DFT results

Q: What does r2SCAN give for double perovskite RhZnLa₂O₆?
A: The 50 K vibrational entropy is 17 J/(mol K), the 100 K vibrational entropy is 62 J/(mol K), the 200 K vibrational entropy is 155 J/(mol K), the 298 K vibrational entropy is 230 J/(mol K), the 600 K vibrational entropy is 387 J/(mol K) and the 1000 K vibrational entropy is 510 J/(mol K).